Simulation summary

- Ni4Ti3P4 [#71]: r2SCAN meta-GGA N_3d(EF) of Ti in states/(eV·Ti atom) 1.15, N_3d(EF) of Ni in states/(eV·Ni atom) 0.48, N_3p(EF) of P in states/(eV·P atom) 0.14
- Zn6Sr4F19 [#197]: r2SCAN meta-GGA N_4d(EF) of Sr in states/(eV·Sr atom) 0.017, N_3d(EF) of Zn in states/(eV·Zn atom) 0.001, N_2p(EF) of F in states/(eV·F atom) 0.016
- IrNi3Sr2Ge4 [#115]: r2SCAN meta-GGA N_4d(EF) of Sr in states/(eV·Sr atom) 0.38, N_3d(EF) of Ni in states/(eV·Ni atom) 0.49, N_5d(EF) of Ir in states/(eV·Ir atom) 0.62, N_4s(EF) of Ge in states/(eV·Ge atom) 0.031, N_4p(EF) of Ge in states/(eV·Ge atom) 0.37
- Hf3Se4 [#176]: r2SCAN meta-GGA N_5d(EF) of Hf in states/(eV·Hf atom) 0.38, N_4p(EF) of Se in states/(eV·Se atom) 0.042
- GaMn8Ta3 [#156]: r2SCAN meta-GGA N_5d(EF) of Ta in states/(eV·Ta atom) 0.59, N_3d(EF) of Mn in states/(eV·Mn atom) 0.53, N_4s(EF) of Ga in states/(eV·Ga atom) 0.022, N_4p(EF) of Ga in states/(eV·Ga atom) 0.12
- Pa2CaF11 [#72]: r2SCAN meta-GGA N_3d(EF) of Ca in states/(eV·Ca atom) 0.001, N_6d(EF) of Pa in states/(eV·Pa atom) 0.018, N_5f(EF) of Pa in states/(eV·Pa atom) 3.83, N_2p(EF) of F in states/(eV·F atom) 0.012
- Al15Ga4Zn [#123]: r2SCAN meta-GGA N_3d(EF) of Zn in states/(eV·Zn atom) 0.018, N_4s(EF) of Ga in states/(eV·Ga atom) 0.11, N_4p(EF) of Ga in states/(eV·Ga atom) 0.21, N_3p(EF) of Al in states/(eV·Al atom) 0.22
- In5CoZr [#123]: r2SCAN meta-GGA N_4d(EF) of Zr in states/(eV·Zr atom) 0.76, N_3d(EF) of Co in states/(eV·Co atom) 0.77, N_5s(EF) of In in states/(eV·In atom) 0.046, N_5p(EF) of In in states/(eV·In atom) 0.18
- Ti4CuS8 [#166]: r2SCAN meta-GGA N_3d(EF) of Cu in states/(eV·Cu atom) 0.18, N_3d(EF) of Ti in states/(eV·Ti atom) 1.19, N_3p(EF) of S in states/(eV·S atom) 0.11
- ZnCo3Sc2 [#166]: r2SCAN meta-GGA N_3d(EF) of Sc in states/(eV·Sc atom) 0.71, N_3d(EF) of Co in states/(eV·Co atom) 0.45, N_3d(EF) of Zn in states/(eV·Zn atom) 0.016
- Y8GeSe3S3 [R-3m]: r2SCAN meta-GGA N_4d(EF) of Y in states/(eV·Y atom) 0.58, N_4s(EF) of Ge in states/(eV·Ge atom) 0.002, N_4p(EF) of Ge in states/(eV·Ge atom) 0.058, N_4p(EF) of Se in states/(eV·Se atom) 0.061, N_3p(EF) of S in states/(eV·S atom) 0.047
- Ag3CuPd4 [#139]: r2SCAN meta-GGA N_4d(EF) of Pd in states/(eV·Pd atom) 0.47, N_3d(EF) of Cu in states/(eV·Cu atom) 0.17, N_4d(EF) of Ag in states/(eV·Ag atom) 0.069
- V6MgO15 [#8]: r2SCAN+U N_3d(EF) of V in states/(eV·V atom) 0.14, N_2p(EF) of O in states/(eV·O atom) 0.016
- Rh4Sr2GeSb3 [#115]: r2SCAN meta-GGA N_4d(EF) of Sr in states/(eV·Sr atom) 0.47, N_4d(EF) of Rh in states/(eV·Rh atom) 0.72, N_4s(EF) of Ge in states/(eV·Ge atom) 0.036, N_4p(EF) of Ge in states/(eV·Ge atom) 0.45, N_5s(EF) of Sb in states/(eV·Sb atom) 0.033, N_5p(EF) of Sb in states/(eV·Sb atom) 0.44
- Bi3Gd5 [#193]: r2SCAN+rVV10 N_5d(EF) of Gd in states/(eV·Gd atom) 0.49, N_4f(EF) of Gd in states/(eV·Gd atom) 0.021, N_6s(EF) of Bi in states/(eV·Bi atom) 0.005, N_6p(EF) of Bi in states/(eV·Bi atom) 0.067
- Al2PdIr2CoTi2 [#115]: r2SCAN meta-GGA N_3d(EF) of Ti in states/(eV·Ti atom) 0.66, N_3d(EF) of Co in states/(eV·Co atom) 0.28, N_5d(EF) of Ir in states/(eV·Ir atom) 0.33, N_4d(EF) of Pd in states/(eV·Pd atom) 0.41, N_3p(EF) of Al in states/(eV·Al atom) 0.25